Simulation summary

Mn2Sb4Zn3 (P-4m2, tetragonal) | r²SCAN+rVV10 | conventional cell volume (9 atoms) 200.5 Å³
Ga5InN8Sc2 (P-42m, tetragonal) | GFN1-xTB (tight binding) | conventional cell volume 190.8 Å³ | number of formula units Z 1
Nb2S3 (P2_1/m, monoclinic) | DFT-r2SCAN | conventional cell volume 182.1 Å³ | number of formula units Z 2
MnNi5 (Cmmm) | DFT-r2SCAN | conventional cell volume 131.8 Å³ | number of atoms in the cell 12
PtIrPd2Ge2Si2 (Pm) | DFT-PBEsol | conventional cell volume 121.3 Å³ | number of atoms in the cell 8
EuB2O2F4 (P1) | DFT-r2SCAN | conventional cell volume 102.1 Å³ | number of formula units Z 1
TiNbCo16 (C2/m) | MACE-MPA-0 (machine-learned potential) | conventional cell volume 413.8 Å³ | number of formula units Z 2
N6Nb5Zr (Cmmm, orthorhombic) | optB88-vdW | conventional cell volume 270.1 Å³ | number of atoms in the cell 24
WMo (P21/m) | MACE-MPA-0 (machine-learned potential) | conventional cell volume 63.44 Å³ | number of formula units Z 2
CdCu2I4 (I-42m, tetragonal) | DFT-PBEsol | conventional cell volume 445.4 Å³ | number of formula units Z 2
Ag2Sn2Te3 (P2_1/c, monoclinic) | r²SCAN+rVV10 | conventional cell volume (Z = 2) 405.3 Å³
LiMgP7 (P2_13, cubic) | r²SCAN+rVV10 | conventional cell volume 701.3 Å³ | number of atoms in the cell 36